## Pt2Ir (No. 164)
HSE06 results
remark: doubtful: it includes the strain energy of another functional's geometry
formation energy: 0.1 eV/atom

## ordered RbCd0.5Hg0.5Sb (No. 187)
mBEEF results
formation energy: -0.5 eV/atom

## ZnMoNb6 (No. 139)
HSE06 results
formation energy: 0.0 eV/atom

## GeCl3F3Si (C2/m)
LDA results
remark: doubtful: it includes the strain energy of another functional's geometry
formation energy: -1.8 eV/atom

## ordered Cd0.25Zn0.75Se (No. 215)
r²SCAN results
formation energy: -0.8 eV/atom

## Pd0.133Zn0.867S (No. 216), random-alloy phase
r²SCAN results
formation energy: -0.8 eV/atom

## MgLiNaS2 (No. 156)
PBEsol results
formation energy: -1.3 eV/atom

## Sr2Pd6SiSb (C2/m)
r²SCAN results
formation energy: -0.7 eV/atom

## ordered Ga0.875Al0.125Se (No. 156)
HSE06+D3(BJ) results
formation energy: -0.7 eV/atom

## SnRhPd2 (No. 119)
r²SCAN results
formation energy: -0.4 eV/atom

## Y4SrBa2O9 (No. 146)
PBEsol results
formation energy: -3.3 eV/atom

## monoclinic lanthanum(III) phosphate
r²SCAN results
formation energy: -3.3 eV/atom
measured: formation enthalpy -1912.5 kJ/mol (monoclinic, 298 K)

## ordered Ni3Ge0.5Si0.5 (No. 123)
r²SCAN results
formation energy: -0.3 eV/atom

## WIn2O6 (No. 58)
r²SCAN results
formation energy: -2.0 eV/atom

## PuCu2ErO2S2 (No. 99)
r²SCAN results
formation energy: -2.2 eV/atom

## AlVZr2N (No. 123)
r²SCAN results
formation energy: -0.9 eV/atom

## ordered Ga0.4Al0.6 (No. 166)
r2SCAN-L results
remark: doubtful: it includes the strain energy of another functional's geometry
formation energy: 0.1 eV/atom

## ReTa2SeS5 (No. 8)
r2SCAN+rVV10 results
formation energy: -1.0 eV/atom

## LiGdP4O12 (C2/c)
r²SCAN results
formation energy: -2.7 eV/atom

## triclinic bikitaite (Li2Al2Si4O11(OH)2·H2O)
r²SCAN results
formation energy: -2.5 eV/atom

## 6R-CaGe2 (R-3m)
r²SCAN results
formation energy: -0.6 eV/atom

## BiInCuCo3 (No. 156)
PET-OMat-S (machine-learned potential) results
formation energy: 0.3 eV/atom

## Sc4Si (No. 2)
r²SCAN results
formation energy: -0.3 eV/atom

## ThSi2-type barium digermanide
vdW-DF-cx results
formation energy: -0.6 eV/atom